{"compound": "Ba2LaBiO6", "space_group": "C2/m, No. 12", "method": "r2SCAN", "shortest Bi–O distance [Å]": 2.11, "shortest La–O distance [Å]": 2.36, "shortest Ba–O distance [Å]": 2.71}
{"compound": "α-quartz GeO2", "space_group": "P3121", "system": "Si on Ge's site next to interstitial H", "method": "r2SCAN", "remark": "the host may rearrange around Si_Ge–H_i(-1)", "charge-state transition level (+/−) referenced to the VBM [eV]": 3.81}
{"compound": "zinc-blende BP", "method": "r2SCAN", "1D u_rms(B) at 298 K [Å]": 0.060, "1D u_rms(P) at 298 K [Å]": 0.052}
{"compound": "cubic Ir(100) on TiO2(112) [I41/amd]", "method": "r2SCAN+rVV10 with HSE06 band edges", "remark": "this method failed a lab check: a barrier's change between two metals on one substrate", "n-type Schottky barrier [eV]": 0.40, "p-type Schottky barrier [eV]": 3.19}
{"compound": "CaAgCoF6", "space_group": "P21/c, No. 14", "method": "r2SCAN+U", "mean atomic volume [Å³ per atom]": 13.6}
{"compound": "Mg2Au3Sb", "space_group": "P-3m1", "system": "on the lattice of Mg2Ir3Sb", "method": "PBEsol", "out-of-plane (c-axis) ρλ product [10⁻¹⁶ Ω m²]": 11.37}
{"compound": "MoMn2GeN", "space_group": "P4/mbm", "method": "r2SCAN", "unsigned quadrupole coupling constant (QCC) of Mn [MHz]": 36.1, "highest-frequency Mn NQR line [MHz]": 9.90, "EFG tensor eigenvalue V_zz for Ge [×10²¹ V/m²]": 5.68, "asymmetry parameter η of the Ge EFG tensor": 0.45, "unsigned quadrupole coupling constant (QCC) of Ge [MHz]": 26.9, "highest-frequency Ge NQR line [MHz]": 4.41}
{"compound": "rhombohedral CuAlO2(01-12) covered by cubic LiCl(100)", "method": "r2SCAN+rVV10", "work of separation [J/m^2]": 0.431, "minimum interfacial distance [Å]": 1.98, "interface dipole barrier [eV]": -0.255}
{"compound": "Pd7PbP2", "space_group": "I4/mmm", "system": "+1.2% biaxial strain in the (001) plane", "method": "WC", "calculated band gap [eV]": 0.00}
{"compound": "columbite-type MgV2O6", "system": "electrons in the conduction band", "method": "r2SCAN with spin–orbit coupling", "remark": "The electrons are so heavy that they may hop rather than move in bands, which the calculation assumes", "absolute Seebeck coefficient S(T = 900 K) at doping level N = 1e+18 cm⁻³ [μV K⁻¹]": -849, "absolute Seebeck coefficient S(T = 900 K) at doping level N = 1e+19 cm⁻³ [μV K⁻¹]": -651, "absolute Seebeck coefficient S(T = 900 K) at doping level N = 1e+20 cm⁻³ [μV K⁻¹]": -452, "absolute Seebeck coefficient S(T = 900 K) at doping level N = 1e+21 cm⁻³ [μV K⁻¹]": -254}
{"compound": "211 MAX phase V2AlC", "method": "r2SCAN", "occupation n_3d per V atom": 3.9, "centre of gravity of the occupied V 3d states with respect to the Fermi energy [eV]": -2.62, "occupation n_3p per Al atom": 2.3, "centre of gravity of the occupied Al 3p states with respect to the Fermi energy [eV]": -3.46, "occupation n_2p per C atom": 3.3, "centre of gravity of the occupied C 2p states with respect to the Fermi energy [eV]": -4.65}
{"compound": "MgZnTeSe", "space_group": "Pca21, No. 29", "method": "r2SCAN", "bulk modulus B [GPa]": 49}
{"compound": "TlIn2NpCl6", "space_group": "C2/m, No. 12", "method": "r2SCAN+rVV10", "magnetic moment per atom [μB/atom]": 0.00}
{"compound": "Rb2BaPu2O7", "space_group": "I4/mmm, No. 139", "method": "r2SCAN+U", "E_above_hull [meV/atom]": 0.0, "crystal density [g/cm³]": 7.04}
{"compound": "C5H8O3S2", "space_group": "P21/c, No. 14", "method": "r2SCAN+rVV10", "E_above_hull [meV/atom]": 175, "cohesion energy [eV/atom]": 4.39, "crystal density [g/cm³]": 1.56}
{"compound": "ZrRuIrSn", "space_group": "I-4m2", "method": "r2SCAN", "bulk modulus B [GPa]": 211}
{"compound": "Rb3RhH6", "space_group": "Fm-3m", "system": "(110) surface, 6.1 Å film", "method": "MS0", "E_surf [J/m^2]": 0.31}
{"compound": "Pd2Se", "space_group": "Pnma, No. 62", "system": "(100) slab", "method": "r2SCAN", "E_surf [J/m^2]": 0.55}
{"compound": "Sc4InC2Bi", "space_group": "P-6m2", "method": "r2SCAN", "shear modulus μ [GPa]": 58.4, "Young's modulus [GPa]": 145, "Poisson's ratio σ": 0.24, "crystal density [g/cm³]": 5.86, "bulk modulus of elasticity [GPa]": 93.5, "elastic anisotropy index Aᵁ": 0.18}
{"compound": "VSe2", "space_group": "P-3m1, No. 164", "method": "r2SCAN+SOC", "magnetic moment per atom [μB/atom]": 0.35}
{"compound": "GeRuSe", "space_group": "Pmn21, No. 31", "system": "electrons in the conduction band", "method": "HSE06 with spin–orbit coupling", "absolute Seebeck coefficient S(T = 900 K) at doping level N = 1e+18 cm⁻³ [μV K⁻¹]": -593, "absolute Seebeck coefficient S(T = 900 K) at doping level N = 1e+19 cm⁻³ [μV K⁻¹]": -473, "absolute Seebeck coefficient S(T = 900 K) at doping level N = 1e+20 cm⁻³ [μV K⁻¹]": -282, "absolute Seebeck coefficient S(T = 900 K) at doping level N = 1e+21 cm⁻³ [μV K⁻¹]": -122}
{"compound": "Ba2AuCu", "space_group": "P4/mmm, No. 123", "method": "LDA", "remark": "doubtful", "mean Fermi speed [10⁵ m/s]": 4.197}
{"compound": "Ni2Pd2Cu", "space_group": "I4/mmm, No. 139", "method": "r2SCAN", "E(lowest non-FM order) − E(FM) [meV per magnetic atom]": 5}
{"compound": "Tl2SrO4", "space_group": "Pnma, No. 62", "method": "r2SCAN", "shortest Tl–O distance [Å]": 2.16, "shortest Sr–O distance [Å]": 2.57}
{"compound": "C10H32CuN2O14P4", "space_group": "P-1, No. 2", "method": "r2SCAN+rVV10", "shortest H–O distance [Å]": 0.97, "shortest N–H distance [Å]": 1.04, "shortest H–C distance [Å]": 1.09, "shortest N–C distance [Å]": 1.50, "shortest P–O distance [Å]": 1.50, "shortest Cu–O distance [Å]": 1.94}
{"compound": "HfTi2C2", "space_group": "R-3m, No. 166", "method": "PBEsol", "shear modulus μ [GPa]": 70, "Young's modulus [GPa]": 183}
{"compound": "In2Te", "space_group": "C2/m, No. 12", "system": "(001) biaxial strain, ε_∥ = -4.5%, ε_⊥ = 0", "method": "r2SCAN", "lowest Γ-point phonon frequency excluding acoustic modes (imaginary reported as negative) [cm⁻¹]": 22.73}
{"compound": "K2S", "space_group": "Fm-3m", "system": "holes", "method": "r2SCAN with spin–orbit coupling", "remark": "The holes are so heavy that they may hop rather than move in bands, which the calculation assumes", "absolute Seebeck coefficient S(T = 900 K) at doping level N = 1e+18 cm⁻³ [μV K⁻¹]": 953, "absolute Seebeck coefficient S(T = 900 K) at doping level N = 1e+19 cm⁻³ [μV K⁻¹]": 754, "absolute Seebeck coefficient S(T = 900 K) at doping level N = 1e+20 cm⁻³ [μV K⁻¹]": 556, "absolute Seebeck coefficient S(T = 900 K) at doping level N = 1e+21 cm⁻³ [μV K⁻¹]": 357}
{"compound": "Ca2CoSbO6", "space_group": "P21/m, No. 11", "method": "r2SCAN+U shifted to the HSE06 gap", "long-wavelength index of refraction": 2.09, "ε_inf": 4.37, "refractive index at a wavelength of 589 nm": 2.20, "birefringence Δn at long wavelengths": 0.239, "birefringence at a wavelength of 589 nm": 0.351, "Abbe number (ν_d)": 11}
{"compound": "a-HfZrLaAlOx (Hf:Zr:La:Al = 38:29:21:12)", "method": "r2SCAN+rVV10", "remark": "a learned potential made the glass; this method failed its lab check; its conductivities tend to be low", "thermal conductivity at 100 K from Allen-Feldman theory [W m-1 K-1]": 0.400, "thermal conductivity at 150 K from Allen-Feldman theory [W m-1 K-1]": 0.557, "thermal conductivity at 200 K from Allen-Feldman theory [W m-1 K-1]": 0.673, "thermal conductivity at 250 K from Allen-Feldman theory [W m-1 K-1]": 0.756, "thermal conductivity at 400 K from Allen-Feldman theory [W m-1 K-1]": 0.886, "thermal conductivity at 500 K from Allen-Feldman theory [W m-1 K-1]": 0.926}
{"compound": "Mg3HgS4", "space_group": "Pmn21, No. 31", "system": "Al-for-Mg substitution, 2a position with (x, y, z) = (0, 0.17, 0)", "method": "r2SCAN with HSE06 band edges", "remark": "further charges may be stable", "emission linewidth at 300 K for hole capture by the 0 charge state [eV]": 0.51}
{"compound": "BiMnCr2O8", "space_group": "Cmmm", "method": "r2SCAN+U", "Bi 6s contribution to N(E_F) in states per eV per Bi atom": 0.004, "Bi 6p contribution to N(E_F) in states per eV per Bi atom": 0.008, "Mn 3d contribution to N(E_F) in states per eV per Mn atom": 0.050, "Cr 3d contribution to N(E_F) in states per eV per Cr atom": 0.45, "O 2p contribution to N(E_F) in states per eV per O atom": 0.14}